Compound	Symmetry	Method	Result
1T-ZrTe2	P-3m1	r2SCAN+D4	shear modulus of elasticity 18 GPa; tensile modulus 44 GPa
Sc3SiC	P4/mbm	DFT-r2SCAN	shear modulus of elasticity 88.2 GPa; tensile modulus 210 GPa; Poisson ratio (ν) 0.19; density 3.37 g cm⁻³; bulk modulus 114 GPa; universal elastic anisotropy index 0.05
Mn2CoRh	Immm	DFT-r2SCAN	shear modulus of elasticity 88 GPa; tensile modulus 219 GPa
BaSrMgAsP	Cmc21	r2SCAN+rVV10	shear modulus of elasticity 28.0 GPa; tensile modulus 69.3 GPa; Poisson ratio (ν) 0.24; density 4.03 g cm⁻³; bulk modulus 43.1 GPa; universal elastic anisotropy index 0.42
Zr3CoIn	C2/m	DFT-r2SCAN	shear modulus of elasticity 36.7 GPa; tensile modulus 98.3 GPa; Poisson ratio (ν) 0.34; density 7.27 g cm⁻³; bulk modulus 99.7 GPa; universal elastic anisotropy index 1.1
LaPd4Sb2	P42/mnm	DFT-r2SCAN	shear modulus of elasticity 38 GPa; tensile modulus 103 GPa
Ta2NbN5	Cmcm	DFT-r2SCAN	shear modulus of elasticity 104 GPa; tensile modulus 274 GPa
Ra3MgAu5	Pmmn	DFT-r2SCAN	shear modulus of elasticity 16 GPa; tensile modulus 43 GPa